HSE06 with spin-orbit coupling run on PdSiS3 (space group Pbam) finished: theoretical E_gap = 2.38 eV
B3LYP run on CdSnMg2S4 (space group C2/m) finished: theoretical E_gap = 1.73 eV
HSE run on K2Fe2SeS3 (space group P1) finished: theoretical E_gap = 2.27 eV
HSE run on MnCd2CuS4 (space group I-42m) finished: theoretical E_gap = 0.00 eV
HSE run on alpha-V2Zn2O7 finished: theoretical E_gap = 4.04 eV
DD-r2SCANH+SOC run on Sn2LaKO6 (space group C2/m) finished: theoretical E_gap = 5.85 eV
HSE run on VCu3Se3Te (space group R3m) finished: theoretical E_gap = 1.53 eV
G₀W₀@r2SCAN, plus r2SCAN's shift by spin-orbit coupling run on ReK2H9 (space group P-62m), with r2SCAN cell and atomic positions finished: theoretical E_gap = 7.81 eV